1. As2Se3 (space group R-3m), sheet, 3 layers: PET-OMat-S+D3(BJ) (machine-learned potential) cleaving energy 0.36 J m⁻²
2. Sn₂S₂SeTe (space group #8), nanosheet, 2 monolayers: rVV10 cleaving energy 0.39 J m⁻²
3. BiSbTe₃ (space group #160), nanosheet, 2 monolayers: LDA cleaving energy 0.31 J m⁻²
4. kawazulite (Bi₂SeTe₂), nanosheet, 3 monolayers: MACE-MPA-0+D3(BJ) (machine-learned potential) cleaving energy 0.44 J m⁻²
5. PdTaNbSe₆ (space group #8), nanosheet, 1-layer: PBE+D3(BJ) cleaving energy 0.54 J m⁻²
6. 1T-HfS2 (space group P-3m1), sheet, 2 layers: PBE+D3(BJ) cleaving energy 0.41 J m⁻²
7. WSTe (space group #164), nanosheet, 3 monolayers: rev-vdW-DF2 cleaving energy 0.39 J m⁻²
8. TiSnS₄ (space group #12), nanosheet, 2 monolayers: LDA cleaving energy 0.34 J m⁻²
9. rhombohedral Sb₂Te₃ (space group #166), nanosheet, 2 monolayers: r²SCAN+D4 cleaving energy 0.26 J m⁻²
10. In₂Te₃ (space group #166), nanosheet, 1-layer: PBE+D3(BJ) cleaving energy 0.56 J m⁻²
11. WMoS₂Se₂ (space group #8), nanosheet, 2 monolayers: PET-OMAD-S+D3(BJ) (machine-learned potential) cleaving energy 0.90 J m⁻²
12. In₂SeS (space group #164), nanosheet, 1-layer: PBE+D3(BJ)-ATM cleaving energy 0.25 J m⁻²
13. NbWSe4 (space group Cm), sheet, 2 layers: r²SCAN+D3(BJ) cleaving energy 0.51 J m⁻²
14. MoSeTe (space group #186), nanosheet, 4 monolayers: PBE+D3(BJ) cleaving energy 0.70 J m⁻²
15. TaSnSe₄ (space group #10), nanosheet, 2 monolayers: optB88-vdW cleaving energy 0.37 J m⁻²
16. NbSe2 (space group P63/mmc), sheet, 3 layers: PBE+D3(BJ) cleaving energy 0.59 J m⁻²